Calculated properties

Formula; Space group; Method; Result
Al3AsSb2; P3m1; HSE06; cell volume V (6 atoms) 162.8 Å³
Sc3Zr2B8Bi2; P-6m2, no. 187; r²SCAN; "cell volume V 208.8 Å³; number of atoms in the cell 15; volume per atom 13.92 Å³"
CaLa2AlO; P4/mmm; AM05; "cell volume V 120.0 Å³; number of atoms in the cell 5"
Mo3Ir; Pm-3n, no. 223; GGA-PBEsol; cell volume V (8 atoms) 120.6 Å³
Li4Ta3NbO12; R3, no. 146; GGA-PBEsol; "cell volume V (hexagonal axes) 631.0 Å³; number of formula units Z 3"
Cr3Ir; Pm-3n; MS2; cell volume V (8 atoms) 96.05 Å³
ZrNbO4; P21/m; GGA-PBE; cell volume V (Z = 2) 135.5 Å³
B20 RuGe; -; GGA-PBEsol; cell volume V (Z = 4) 112.7 Å³
Sc4ZrPd5; P4/mmm, no. 123; r²SCAN; cell volume V (10 atoms) 180.1 Å³
MgCd2UO6; P21/c, no. 14; r²SCAN; "cell volume V 249.2 Å³; number of atoms in the cell 20"
Tl2S (thallium(I) sulfide); P-3m1, no. 164; r2SCAN+SOC; cell volume V (3 atoms) 93.61 Å³
ZrSi2O6; C222, no. 21; GGA-PBE; "cell volume V (18 atoms) 313.3 Å³; volume per atom 17.40 Å³"
Ra5Nb4O15; P-3m1; r²SCAN; "cell volume V (24 atoms) 362.9 Å³; volume per atom 15.12 Å³"
RhNi6Cu; P4/mmm; GGA-PBEsol; "cell volume V 87.60 Å³; number of formula units Z 1; volume per atom 10.95 Å³"
Cd4Zn4S7Se; P3m1, no. 156; Stillinger-Weber (force field); "cell volume V 359.0 Å³; number of formula units Z 1"
NbOIBr2; C2, no. 5; HSE06+D3(BJ); "cell volume V 539.9 Å³; number of formula units Z 4"
NaAg2YCl6; R-3, no. 148; LDA; "cell volume V (hexagonal axes) 709.4 Å³; number of formula units Z 3"
IrTl2BiO8; Cmmm, no. 65; MACE-MPA-0 (machine-learned potential); cell volume V (Z = 2) 345.5 Å³
Na3InBi2; P21/c, no. 14; r2SCAN+rVV10; "cell volume V 2136 Å³; number of atoms in the cell 72; volume per atom 29.66 Å³"
W4PdSi5; P4/mmm, no. 123; r2SCAN+SOC; cell volume V (Z = 1) 139.9 Å³
NbGaC2; P-3m1, no. 164; GGA-PBEsol; cell volume V (Z = 2) 102.1 Å³
MgZrNi4; F-43m, no. 216; r²SCAN; "cell volume V 314.9 Å³; number of formula units Z 4"
YNi5; P6/mmm; SevenNet-l3i5 (machine-learned potential); cell volume V (Z = 1) 81.48 Å³
AuIn2; Fm-3m; r²SCAN; cell volume V (Z = 4) 284.3 Å³